Calculated properties

| Formula | Symmetry | Case | Method | Remark | Result |
|---|---|---|---|---|---|
| Y2Pt4InGa | P-3m1 | - | HSE06 | - | computed bandgap 0.00 eV |
| YScAu2Ge2 | P3m1, No. 156 | +1.6% (0001) biaxial strain | rev-vdW-DF2 | - | V/N 20.1 A^3/atom |
| AuGaSe2O8 | C2/m, No. 12 | - | MACE-MPA-0 (machine-learned potential) | doubtful: it relaxed to a cell whose proportions differ from the given one's by over 8% | V/N 18.3 A^3/atom |
| ScHf2Zn3 | P4/mmm, No. 123 | - | r2SCAN | - | density of states at the Fermi energy including spin-orbit interaction 0.63 per eV per atom; cohesive energy with SOC 3.70 eV per atom |
| MgPd6Au8 | R-3, No. 148 | - | r2SCAN | - | magnitude of the Pd quadrupole coupling constant 31.3 MHz; highest Pd NQR frequency 8.99 MHz |
| LaRh3Si2 | P6/mmm, No. 191 | - | r2SCAN | - | electric field gradient (EFG) V_zz at silicon nuclei -3.26 ×10²¹ V/m²; η_Q(Si) 0.00 |
| Cu2InAlSe4 | I-4 | - | r2SCAN+rVV10 | - | lattice thermal conductivity along the most conductive direction at 300 K (BTE, r2SCAN) 5.49 W/m-K |
| Al (100) grown on Pr2O2Se (01-11) | - | - | r2SCAN+rVV10 | this method failed a lab check: work of separation | work of separation per unit area 0.888 J/m² |
| NaGaTe2 | P-4m2 | +1% biaxial strain in the (001) plane | HSE06 | - | photon energy at which the absorption coefficient reaches 10 μm⁻¹ 2.984 eV; spectral reflectance at 589 nm 20.55 %; refractive index at 589 nm 2.641; k (589 nm) 0.198; refractive index at 193 nm 2.100; k (193 nm) 1.930 |
| CaLa2Cu4Si4 | Immm, No. 71 | - | r2SCAN | - | ħω_p (intraband, unscreened) 3.20 eV; lowest bare plasma energy over all polarisations 2.26 eV; lowest-energy plasmon 14.32 eV; localized surface plasmon resonance quality factor −ε_1/ε_2 at 633 nm 0.06; opaque-surface solar absorptance α_sol 48 %; visible light transmittance of a 10 nm film 36 % |
| W3MoO12 | I4mm | - | vdW-DF3-opt1 | doubtful | CBM effective mass 0.24 m_e |
| Y2Ni4ZnGa3 | P-4m2, No. 115 | - | r2SCAN | - | modulus of rigidity 26.5 GPa; modulus of elasticity 73.8 GPa; ν 0.40; crystallographic density D_x 7.16 g/cm3; modulus of hydrostatic compression 116 GPa; universal anisotropy index (5G_V/G_R + K_V/K_R − 6) 4.6 |